DFT results

C28H30N4O14S2 (P-1) by r2SCAN+rVV10 → distance to the next valence band 0.13 eV
FrKAt2 (R-3m) by r2SCAN+rVV10 → distance to the next valence band 0.00 eV
LiNbRb2Se4 (Fddd) by r2SCAN+rVV10 → distance to the next valence band 0.00 eV
LiZnInF6 (P42nm) by DFT (r2SCAN) → distance to the next valence band 0.00 eV
Be2Cl6GaNa (C2/c) by DFT (r2SCAN) → distance to the next valence band 0.00 eV
F2O12Sr3Ta4 (R-3m) by DFT (r2SCAN) → distance to the next valence band 0.07 eV
GaNaO6Si2 (C2/c) by DFT (r2SCAN) → distance to the next valence band 0.05 eV
CuMgRbSe2 (Cmme) by r2SCAN+rVV10 → distance to the next valence band 0.16 eV